First-principles data

With DFT (r2SCAN), we obtain for Y₃Co₄Ge₄ (yttrium cobalt germanide) [Immm, orthorhombic] an energy above hull of 27 meV/atom, a cohesive energy of 4.84 eV/atom, a states at Fermi level of 0.28 per eV per atom, an unenhanced Sommerfeld coefficient of 7.4 mJ/(mol K²) and a density of 7.00 g/cm³.

With DFT (r2SCAN), we obtain for CrCo2Ir [P4/mmm] an energy above hull of 93 meV/atom, a cohesive energy of 5.05 eV/atom, a states at Fermi level of 0.67 per eV per atom, an unenhanced Sommerfeld coefficient of 6.36 mJ/(mol K²), a density of 12.25 g/cm³ and a formation energy with spin-orbit coupling of -0.032 eV/atom.

With DFT (r2SCAN), we obtain for CaAuGa₃ intermetallic [Cmcm, orthorhombic] an energy above hull of 0.0 meV/atom, a cohesive energy of 3.37 eV/atom, a states at Fermi level of 0.31 per eV per atom, an unenhanced Sommerfeld coefficient of 3.65 mJ/(mol K²), a density of 7.49 g/cm³ and a formation energy with spin-orbit coupling of -0.575 eV/atom.

Calculations on Ca₃Ni₂Ge₄ (calcium nickel germanide) [C2/m, monoclinic] with DFT (r2SCAN) yield an energy above hull of 48 meV/atom, a cohesive energy of 4.05 eV/atom, a states at Fermi level of 0.39 per eV per atom, an unenhanced Sommerfeld coefficient of 8.37 mJ/(mol K²) and a density of 4.68 g/cm³.

With DFT (r2SCAN), we obtain for MgZr₂Ir₅B₂ (magnesium zirconium iridium boride) [P4/mbm, tetragonal] an energy above hull of 34 meV/atom, a cohesive energy of 6.92 eV/atom, a states at Fermi level of 0.25 per eV per atom, an unenhanced Sommerfeld coefficient of 5.9 mJ/(mol K²), a density of 14.21 g/cm³ and a formation energy with spin-orbit coupling of -0.796 eV/atom.

Calculations on Ni₁₅AlSn₄ intermetallic [P4/mmm, tetragonal] with DFT (r2SCAN) yield an energy above hull of 10 meV/atom, a cohesive energy of 4.50 eV/atom, a states at Fermi level of 0.52 per eV per atom, an unenhanced Sommerfeld coefficient of 24.4 mJ/(mol K²), a density of 9.38 g/cm³ and a formation energy with spin-orbit coupling of -0.182 eV/atom.

With DFT (r2SCAN), we obtain for Li6Sb2S7 [C2/m] an energy above hull of 66 meV/atom, a cohesive energy of 3.33 eV/atom, a states at Fermi level of 0.06 per eV per atom, an unenhanced Sommerfeld coefficient of 2.2 mJ/(mol K²), a density of 2.91 g/cm³ and a formation energy with spin-orbit coupling of -0.975 eV/atom.

Calculations on YZrZn₃ intermetallic [Cmcm, orthorhombic] with DFT (r2SCAN) yield an energy above hull of 49 meV/atom, a cohesive energy of 3.20 eV/atom, a states at Fermi level of 0.77 per eV per atom, an unenhanced Sommerfeld coefficient of 9.00 mJ/(mol K²) and a density of 6.43 g/cm³.

With DFT (r2SCAN), we obtain for Ca₂RhPd₃Ge₄ (calcium rhodium palladium germanide) [P4̄m2, tetragonal] an energy above hull of 40 meV/atom, a cohesive energy of 4.47 eV/atom, a states at Fermi level of 0.42 per eV per atom, an unenhanced Sommerfeld coefficient of 10.0 mJ/(mol K²) and a density of 7.16 g/cm³.

With DFT (r2SCAN), we obtain for Ti₄Co₉ intermetallic [R3̄m, rhombohedral] an energy above hull of 80 meV/atom, a cohesive energy of 4.88 eV/atom, a states at Fermi level of 1.18 per eV per atom, an unenhanced Sommerfeld coefficient of 36.0 mJ/(mol K²) and a density of 7.45 g/cm³.

Calculations on CaSc₅Zn₆ intermetallic [Immm, orthorhombic] with DFT (r2SCAN) yield an energy above hull of 25 meV/atom, a cohesive energy of 2.94 eV/atom, a states at Fermi level of 0.63 per eV per atom, an unenhanced Sommerfeld coefficient of 17.9 mJ/(mol K²) and a density of 4.73 g/cm³.

With DFT (r2SCAN), we obtain for NiRhIr₄ intermetallic [P4/mmm, tetragonal] an energy above hull of 30 meV/atom, a cohesive energy of 6.42 eV/atom, a states at Fermi level of 0.96 per eV per atom, an unenhanced Sommerfeld coefficient of 13.50 mJ/(mol K²), a density of 19.02 g/cm³ and a formation energy with spin-orbit coupling of -0.001 eV/atom.

With DFT (r2SCAN), we obtain for NiRhCu₃ intermetallic [Cc, monoclinic] an energy above hull of 47 meV/atom, a cohesive energy of 4.31 eV/atom, a states at Fermi level of 0.72 per eV per atom, an unenhanced Sommerfeld coefficient of 8.50 mJ/(mol K²) and a density of 9.90 g/cm³.

With r²SCAN+rVV10, we obtain for Y6CoTe5 [C2/m] an energy above hull of 0.0 meV/atom, a cohesive energy of 5.01 eV/atom, a states at Fermi level of 0.21 per eV per atom, an unenhanced Sommerfeld coefficient of 5.9 mJ/(mol K²), a density of 5.95 g/cm³ and a formation energy with spin-orbit coupling of -1.371 eV/atom.

Calculations on La6Mg2ON [Fm-3m] with r²SCAN+rVV10 yield an energy above hull of 0.0 meV/atom, a cohesive energy of 4.71 eV/atom, a states at Fermi level of 0.78 per eV per atom, an unenhanced Sommerfeld coefficient of 18.3 mJ/(mol K²) and a density of 5.61 g/cm³.

With DFT (r2SCAN), we obtain for ZrRh₃Ga₂ intermetallic [P3̄m1, trigonal] an energy above hull of 31 meV/atom, a cohesive energy of 5.46 eV/atom, a states at Fermi level of 0.62 per eV per atom, an unenhanced Sommerfeld coefficient of 8.76 mJ/(mol K²) and a density of 10.02 g/cm³.